Computed values

DFT-r2SCAN run on Au6GaAl [I4/mmm] finished: reflectance at 450 nm = 50 %, reflectance at 550 nm = 63 %, reflectance at 633 nm = 73 %, reflectance at 650 nm = 74 %
DFT-r2SCAN run on InMg2BaSi [I4mm] finished: reflectance at 450 nm = 47 %, reflectance at 550 nm = 48 %, reflectance at 633 nm = 52 %, reflectance at 650 nm = 52 %
DFT-r2SCAN run on Cu3RhY4 [Pmm2] finished: reflectance at 450 nm = 48 %, reflectance at 550 nm = 53 %, reflectance at 633 nm = 58 %, reflectance at 650 nm = 60 %
DFT-r2SCAN run on SnGa3Cu4Y2 [P-4m2] finished: reflectance at 450 nm = 46 %, reflectance at 550 nm = 52 %, reflectance at 633 nm = 56 %, reflectance at 650 nm = 59 %
DFT-r2SCAN run on Lu2Pd2In [P4/mbm] finished: reflectance at 450 nm = 50 %, reflectance at 550 nm = 52 %, reflectance at 633 nm = 57 %, reflectance at 650 nm = 59 %
DFT-r2SCAN run on NiSmSb2 [P4/nmm] finished: reflectance at 450 nm = 51 %, reflectance at 550 nm = 42 %, reflectance at 633 nm = 48 %, reflectance at 650 nm = 50 %
DFT-r2SCAN run on Yb [Im-3m] finished: reflectance at 450 nm = 65 %, reflectance at 550 nm = 62 %, reflectance at 633 nm = 60 %, reflectance at 650 nm = 59 %
DFT-r2SCAN run on AgPtBa [P-6m2] finished: reflectance at 450 nm = 43 %, reflectance at 550 nm = 36 %, reflectance at 633 nm = 39 %, reflectance at 650 nm = 40 %
DFT-r2SCAN run on Ni3Zr [R-3m] finished: reflectance at 450 nm = 63 %, reflectance at 550 nm = 62 %, reflectance at 633 nm = 59 %, reflectance at 650 nm = 60 %
DFT-r2SCAN run on Ag2CuSc3 [P4/mmm] finished: reflectance at 450 nm = 35 %, reflectance at 550 nm = 34 %, reflectance at 633 nm = 46 %, reflectance at 650 nm = 48 %
DFT-r2SCAN run on Mg9La2Ca [R-3m] finished: reflectance at 450 nm = 66 %, reflectance at 550 nm = 67 %, reflectance at 633 nm = 72 %, reflectance at 650 nm = 72 %
DFT-r2SCAN run on Hf5Ru4Al [P4/mmm] finished: reflectance at 450 nm = 49 %, reflectance at 550 nm = 52 %, reflectance at 633 nm = 52 %, reflectance at 650 nm = 53 %